HSE06 hybrid DFT run on trilayer nickelate La-438 finished: calculated band gap = 1.48 eV
HSE06 hybrid DFT run on (100) TiPdNiAu surface [I-4m2, tetragonal], slab thickness = 9.6 Å finished: calculated band gap = 0.00 eV
r2SCAN meta-GGA run on BaAgN [C2/c], +1.2% uniaxial strain along [010] finished: calculated band gap = 0.63 eV
HSE12 run on In2Al2PAs3 [P-4m2, tetragonal], biaxially strained by +2% in the (110) plane, cell otherwise fixed finished: calculated band gap = 1.63 eV
r²SCAN+rVV10 run on Sr2PdGe [Amm2, orthorhombic] finished: calculated band gap = 0.00 eV
HSEsol run on Cd3HgZn2Te3Se3 [Cm, monoclinic] finished: calculated band gap = 1.05 eV
HSE06 hybrid DFT run on CO2 [Pa-3] finished: calculated band gap = 8.73 eV
HSE06 hybrid DFT run on (001) SnGe2 surface [Imma, orthorhombic], 12.0 Å slab, dangling bonds saturated with H finished: calculated band gap = 0.68 eV
HSE06 hybrid DFT run on Ti2S3 (titanium sesquisulfide) [C2/m, monoclinic] finished: calculated band gap = 0.33 eV
HSE06 hybrid DFT run on Na3Ce3ThS8 [R-3m, rhombohedral] finished: calculated band gap = 3.02 eV
HSE06 hybrid DFT run on Sr2YBiO2Te3 [Cm, monoclinic], biaxially strained by +2.4% in the (001) plane, cell otherwise fixed finished: calculated band gap = 2.46 eV
r2SCAN meta-GGA run on LiCa2FeN2 [P4_2/mnm, tetragonal] finished: calculated band gap = 1.06 eV
r²SCAN+rVV10 run on C15H15F2NO3 [P-1, triclinic] finished: calculated band gap = 2.88 eV
GW (G0W0 from r²SCAN) run on MgCN2 (magnesium carbodiimide) [R-3m, rhombohedral], start: r²SCAN finished: calculated band gap = 6.75 eV
HSE06+D3(BJ) run on HfTi2Te6 [P-31m] finished: calculated band gap = 0.00 eV
PBEsol+DMFT run on L10 FePt [P4/mmm], +4.5% shear strain between [110] and [001] finished: calculated band gap = 0.00 eV
r2SCAN meta-GGA run on ZrB (zirconium monoboride) [R-3m, rhombohedral] finished: calculated band gap = 0.00 eV [experiment: ZrB (cubic, Fm-3m): band gap = 0 eV (a metal, no gap)]
HSE06 hybrid DFT run on Ca4Te3I2 [C2/m, monoclinic] finished: calculated band gap = 2.85 eV
r2SCAN meta-GGA run on CaCuGe [P-6m2, hexagonal] finished: calculated band gap = 0.00 eV
r2SCAN meta-GGA run on olivine-type Lu2ZnS4 finished: calculated band gap = 2.70 eV [experiment: band gap = 3.7 eV (olivine type)]
HSE06 hybrid DFT run on Ba2TmCu3O7 [Pmmm] (remark: 4f levels left out) finished: calculated band gap = 0.00 eV
r²SCAN+rVV10 run on P2Te4O13 [P2_1/c, monoclinic] finished: calculated band gap = 3.67 eV
HSE06 hybrid DFT run on C49H26 [P1, triclinic] finished: calculated band gap = 2.04 eV
HSE06 hybrid DFT run on NaV3Br8 [R-3m, rhombohedral] finished: calculated band gap = 0.50 eV